Ta2FePt [P4/mmm] by r²SCAN => magnetic moment 0.00 μB per formula unit
CrFe2Ni [P4mm] by GGA-PBEsol (remark: another spin order may be lower) => magnetic moment 4.58 μB per formula unit
orthorhombic Ag3Sn by r²SCAN+rVV10 => magnetic moment 0.00 μB per formula unit
NiGaSn [F-43m] by r²SCAN => magnetic moment 0.00 μB per formula unit
Zr3P [Pnma] by r²SCAN => magnetic moment 0.00 μB per formula unit
AgTe3 [Im-3m] by r²SCAN+rVV10 => magnetic moment 0.00 μB per formula unit
SnSb2 [R-3m] by rev-vdW-DF2 => magnetic moment 0.00 μB per formula unit
Mg5TaO3N3 [C2/m] by r²SCAN+rVV10 => magnetic moment 0.00 μB per formula unit
Tl2AgBrCl2 [Pnma] by r²SCAN => magnetic moment 0.00 μB per formula unit
CsBi2CdO6 [P-1] by r²SCAN+rVV10 => magnetic moment 0.00 μB per formula unit
1T-vanadium ditelluride by vdW-DF-C09 (remark: other calculations of this phase find no net moment) => magnetic moment 1.1 μB per formula unit
MgSc3O4 [Pm-3m] by r²SCAN => magnetic moment 0.00 μB per formula unit